DFT results

alpha-Si3N4 (space group P31c) | derived from the Bethe-Salpeter equation (on r²SCAN's bands, from G0W0's gap), with any spin-orbit correction | optical gap (first bright exciton, SOC-corrected): 6.89 eV